First-principles data

When I41/amd NbBO4(100) on Fm-3m HfO2(111) is calculated with r²SCAN+rVV10 with HSE06 band edges, the valence band step from HfO2 to NbBO4 is 0.00 eV and the conduction band step from HfO2 to NbBO4 is -1.13 eV.
When P3121 B2O3(01-11) on Fm-3m PbSe(100) is calculated with r²SCAN+rVV10 with HSE06 band edges, the valence band step from PbSe to B2O3 is -5.16 eV and the conduction band step from PbSe to B2O3 is 3.04 eV.
When AlGaAs2(100) [zincblende (110)] on Ba2PbO4(001) is calculated with r²SCAN+rVV10 with HSE06 band edges, the valence band step from Ba2PbO4 to AlGaAs2 is 1.52 eV and the conduction band step from Ba2PbO4 to AlGaAs2 is 0.86 eV.
We ran HSE06 on cubic CuI(110) on InGaAs2(100) [zincblende (110)] (remark: not checked against measurements) and found that its valence band step from InGaAs2 to CuI is -0.24 eV and its conduction band step from InGaAs2 to CuI is 1.72 eV.
We ran r²SCAN+rVV10 with HSE06 band edges on YF3(010) on Cu3VS4(110) and found that its valence band step from Cu3VS4 to YF3 is -5.92 eV and its conduction band step from Cu3VS4 to YF3 is 2.39 eV.
When Gd3BiO3(100) on BaSnO3(110) is calculated with r²SCAN+rVV10 with HSE06 band edges (remark: 4f levels left out), the valence band step from BaSnO3 to Gd3BiO3 is 3.88 eV and the conduction band step from BaSnO3 to Gd3BiO3 is 1.92 eV.
When GaF3(10-14) on SiO2(100) (I-42d) is calculated with r²SCAN+rVV10 with HSE06 band edges, the valence band step from SiO2 to GaF3 is -2.07 eV and the conduction band step from SiO2 to GaF3 is -2.14 eV.
When CaH2(001) on CrI3(0001) is calculated with r²SCAN+rVV10 with HSE06 band edges, the valence band step from CrI3 to CaH2 is 0.67 eV and the conduction band step from CrI3 to CaH2 is 3.32 eV.
When Ca2AsI(0001) on AlP(111)A is calculated with r²SCAN+rVV10 with HSE06 band edges, the valence band step from AlP to Ca2AsI is 1.14 eV and the conduction band step from AlP to Ca2AsI is 0.98 eV.
We ran r²SCAN+rVV10 with HSE06 band edges on SiC2N4(110) on Y2SiO5(20-1) and found that its valence band step from Y2SiO5 to SiC2N4 is 0.137 eV and its conduction band step from Y2SiO5 to SiC2N4 is -0.860 eV.
When PbZrO3(100) on CuGaTe2(110) is calculated with r²SCAN+rVV10 with HSE06 band edges, the valence band step from CuGaTe2 to PbZrO3 is -1.37 eV and the conduction band step from CuGaTe2 to PbZrO3 is 0.96 eV.
When CoAl2O4(110) on Ba3V2O8(01-12) is calculated with r²SCAN+rVV10 with HSE06 band edges, the valence band step from Ba3V2O8 to CoAl2O4 is 2.04 eV and the conduction band step from Ba3V2O8 to CoAl2O4 is 1.79 eV.
When Ba2ZnN2(101) on Pr2O2Te(101), lattice match 2 is calculated with r²SCAN+rVV10 with HSE06 band edges (remark: 4f levels left out), the valence band step from Pr2O2Te to Ba2ZnN2 is -0.00455 eV and the conduction band step from Pr2O2Te to Ba2ZnN2 is -1.07 eV.
We ran r²SCAN+rVV10 with HSE06 band edges on CaF2(110) on Si3Ge(112) [diamond structure (110)] and found that its valence band step from Si3Ge to CaF2 is -6.83 eV and its conduction band step from Si3Ge to CaF2 is 1.84 eV.
When ZnCl2(010) on YCuS2(100) is calculated with r²SCAN+rVV10 with HSE06 band edges, the valence band step from YCuS2 to ZnCl2 is -1.87 eV and the conduction band step from YCuS2 to ZnCl2 is 1.05 eV.
We ran r²SCAN+rVV10 with HSE06 band edges on I-42d AgInTe2(001) on C2/c Y2SiO5(10-1) and found that its valence band step from Y2SiO5 to AgInTe2 is 2.75 eV and its conduction band step from Y2SiO5 to AgInTe2 is -3.01 eV.
We ran r²SCAN+rVV10 with HSE06 band edges on Pbca HfO2(011) on P4/ncc Sr3SiO5(110) and found that its valence band step from Sr3SiO5 to HfO2 is -1.10 eV and its conduction band step from Sr3SiO5 to HfO2 is -0.702 eV.
When hexagonal CdS(10-10) on SnF3(100) is calculated with r²SCAN+rVV10 with HSE06 band edges, the valence band step from SnF3 to CdS is 1.03 eV and the conduction band step from SnF3 to CdS is -0.748 eV.
We ran r²SCAN+rVV10 with HSE06 band edges on P42/mcm AgTaF6(001) on Pca21 ZrO2(100) and found that its valence band step from ZrO2 to AgTaF6 is 0.0259 eV and its conduction band step from ZrO2 to AgTaF6 is -0.276 eV.
We ran r²SCAN+rVV10 with HSE06 band edges on hexagonal BN(0001) on Zr2N2S(0001) and found that its valence band step from Zr2N2S to BN is -0.44 eV and its conduction band step from Zr2N2S to BN is 3.64 eV.
When Pnma GdScO3(100) on Pm-3m RbCaF3(110) is calculated with r²SCAN+rVV10 with HSE06 band edges (remark: 4f levels left out), the valence band step from RbCaF3 to GdScO3 is 3.22 eV and the conduction band step from RbCaF3 to GdScO3 is 0.785 eV.
When Bi2O2Se(101) on tetragonal PbTiO3(100) is calculated with r²SCAN+rVV10 with HSE06 band edges, the valence band step from PbTiO3 to Bi2O2Se is 0.79 eV.
When SrF2(111) on BaTe(100) is calculated with r²SCAN+rVV10 with HSE06 band edges, the valence band step from BaTe to SrF2 is -5.17 eV and the conduction band step from BaTe to SrF2 is 1.85 eV.
When MgGeAs2(110) on AgGaSe2(110), lattice match 3 is calculated with r²SCAN+rVV10 with dielectric-dependent hybrid r²SCAN band edges (remark: this method missed its lab check), the valence band step from AgGaSe2 to MgGeAs2 is 0.41 eV and the conduction band step from AgGaSe2 to MgGeAs2 is 0.49 eV.
When I-42d ZnSiAs2(100) on P-4m2 Ga2AsP(001) [zincblende (100)], fit 4 is calculated with r²SCAN+rVV10 with HSE06 band edges (remark: not checked against measurements), the valence band step from Ga2AsP to ZnSiAs2 is 0.05 eV and the conduction band step from Ga2AsP to ZnSiAs2 is -0.01 eV.
When GeS(100) on Nb2O5(100) is calculated with r²SCAN+rVV10 with HSE06 band edges, the valence band step from Nb2O5 to GeS is 3.77 eV and the conduction band step from Nb2O5 to GeS is 1.35 eV.
When trigonal GeO2(10-10) on trigonal Si3N4(10-10) is calculated with r²SCAN+rVV10 with HSE06 band edges, the valence band step from Si3N4 to GeO2 is -1.79 eV and the conduction band step from Si3N4 to GeO2 is -2.51 eV.
We ran r²SCAN+rVV10 with HSE06 band edges on PbZrO3(011) on CsH(111) and found that its valence band step from CsH to PbZrO3 is -1.43 eV and its conduction band step from CsH to PbZrO3 is -1.12 eV.
We ran r²SCAN+rVV10 with HSE06 band edges on Cmcm Ta3N5(001) on F-43m GaSb(110) and found that its valence band step from GaSb to Ta3N5 is -1.79 eV and its conduction band step from GaSb to Ta3N5 is -0.17 eV.
When MoO3(100) on SnS2(0001) is calculated with r²SCAN+rVV10 with HSE06 band edges, the valence band step from SnS2 to MoO3 is -2.12 eV and the conduction band step from SnS2 to MoO3 is -1.20 eV.
When YNbO4(010) on Ta2O5(111) is calculated with r²SCAN+rVV10 with HSE06 band edges, the valence band step from Ta2O5 to YNbO4 is -0.19 eV and the conduction band step from Ta2O5 to YNbO4 is 0.31 eV.
We ran r²SCAN+rVV10 with HSE06 band edges on Si2N2O(010) on TeO3(0001), lattice match 3 and found that its valence band step from TeO3 to Si2N2O is 0.792 eV and its conduction band step from TeO3 to Si2N2O is 4.30 eV.